First-principles data

DFT-LDA predicts that orthorhombic Pt2NiAl3 [Ibam, #72] has a volume of the conventional unit cell (24 atoms) of 382.2 Å³ and a volume per atom of 15.93 Å³.
DFT-LDA predicts that trigonal Sn3C2Ge [P3m1, #156] has a volume of the conventional unit cell (12 atoms) of 232.1 Å³.
optB88-vdW gives CdZn4S3Se2 [R3m] a volume of the conventional unit cell (hexagonal axes) of 670.1 Å³ and a number of formula units Z of 3.
GGA-PBEsol gives cubic Rb2AgAsF6 [Fm-3m, #225] a volume of the conventional unit cell (Z = 4) of 693.4 Å³ and a volume per atom of 17.33 Å³.
PBE+SOC gives hexagonal BaCu [P63/mmc, #194] a volume of the conventional unit cell of 288.7 Å³, a number of formula units Z of 4 and a volume per atom of 36.09 Å³.
GGA-PBE gives orthorhombic Ga4P3As [Pmm2, #25] a volume of the conventional unit cell of 171.8 Å³ and a number of atoms in the cell of 8.
MEAM (force field) predicts that rhombohedral Mg5Y [R32, #155] has a volume of the conventional unit cell (hexagonal axes) of 432.5 Å³, a number of formula units Z of 3 and a volume per atom of 24.03 Å³.
GGA-PBE gives orthorhombic Se2MoO9 [Cmmm, #65] a volume of the conventional unit cell of 353.4 Å³ and a number of formula units Z of 2.
GGA-PBEsol gives hexagonal SnZn2F6 [P-62m, #189] a volume of the conventional unit cell of 124.9 Å³ and a number of atoms in the cell of 9.
r²SCAN gives MgSbS2I [C2/m] a volume of the conventional unit cell (Z = 4) of 517.1 Å³.
GGA-PBE gives cubic vanadium mononitride (VN) [F-43m, #216] a volume of the conventional unit cell of 87.89 Å³ and a number of atoms in the cell of 8.
GGA-PBEsol gives tetragonal lithium hydroxide (LiOH) [P4/nmm, #129] a volume of the conventional unit cell of 53.04 Å³ and a number of atoms in the cell of 6.
GGA-PBEsol predicts that BaCu2As2 [P4/nmm] has a volume of the conventional unit cell of 192.1 Å³ and a number of formula units Z of 2.
r²SCAN+rVV10 predicts that orthorhombic MgCd3Se4 [Pmn21, #31] has a volume of the conventional unit cell (16 atoms) of 444.5 Å³.
PBE+U gives Rb2EuIn7 [Cmcm] a volume of the conventional unit cell (Z = 4) of 1292 Å³.
GGA-PBE predicts that tetragonal Sc2PN [P4/mmm, #123] has a volume of the conventional unit cell (Z = 1) of 61.32 Å³.